We ran DFT-HSE06 on the H interstitial in tetragonal BeCdTe2 (I-42d) and found that its (−1/+1) defect level above the top of the valence band is 1.02 eV and its (−1/+1) defect level below the bottom of the conduction band is 1.71 eV.

When Ta on the Cu site in sulvanite-type Cu3S4Ta is calculated with DD-RSH-CAM, the (+1/+2) defect level above the top of the valence band is 0.37 eV, the (+1/+2) defect level below the bottom of the conduction band is 3.23 eV, the (0/+1) defect level above the top of the valence band is 1.62 eV, the (0/+1) defect level below the bottom of the conduction band is 1.98 eV, the (−1/0) defect level above the top of the valence band is 3.07 eV and the (−1/0) defect level below the bottom of the conduction band is 0.53 eV.

We ran DFT-HSE06 on substitutional Co on the Sn site in kiddcreekite (Cu6S8SnW) and found that its (−1/0) defect level above the top of the valence band is 0.49 eV, its (−1/0) defect level below the bottom of the conduction band is 1.11 eV, its (−2/−1) defect level above the top of the valence band is 0.96 eV and its (−2/−1) defect level below the bottom of the conduction band is 0.64 eV.

We ran DFT-HSE06 on the In vacancy in CuAu-type In0.5Ga0.5As (an ordered alloy) (remark: v_In can rearrange into a lower defect; at or just beyond a band edge in HSE06) and found that its (−3/−2) defect level above the top of the valence band is 0.65 eV and its (−3/−2) defect level below the bottom of the conduction band is -0.02 eV.

We ran DFT-HSE06 on substitutional Si on the Ga site in CuPt-ordered Ga0.5Al0.5As and found that its (0/+1) defect level above the top of the valence band is 1.70 eV and its (0/+1) defect level below the bottom of the conduction band is 0.01 eV.

We ran DFT-HSE06 on O vacancy in Sr2CaO3 (P-3m1) (site 2d at 1/3 2/3 0.85) (remark: further charges may be stable) and found that its (+1/+2) defect level above the top of the valence band is 2.25 eV, its (+1/+2) defect level below the bottom of the conduction band is 2.62 eV, its (0/+1) defect level above the top of the valence band is 3.85 eV and its (0/+1) defect level below the bottom of the conduction band is 1.02 eV.

We ran DFT-HSE06 on substitutional Cr on the Ge site in monoclinic CaGe4O9 (C2) (site 4c at 0.22 0.29 0.32) and found that its (+1/+2) defect level above the top of the valence band is 1.50 eV, its (+1/+2) defect level below the bottom of the conduction band is 3.66 eV, its (0/+1) defect level above the top of the valence band is 2.07 eV, its (0/+1) defect level below the bottom of the conduction band is 3.09 eV, its (−1/0) defect level above the top of the valence band is 3.87 eV and its (−1/0) defect level below the bottom of the conduction band is 1.30 eV.

We ran DFT-HSE06 on Ge on Zr's site next to Mg on Zr's site in monoclinic ZrO2 (P21/c) and found that its (−4/−2) defect level above the top of the valence band is 4.01 eV and its (−4/−2) defect level below the bottom of the conduction band is 1.20 eV.